According to MACE-MPA-0 (machine-learned potential), cubic MnCo3 in Pm-3m, #221 has a cell volume V (4 atoms) of 44.94 Å³.
At the MACE-MPA-0 (machine-learned potential) level, Zr3TaC2 in Pm shows a cell volume V (Z = 1) of 96.84 Å³ and a volume per atom of 16.14 Å³.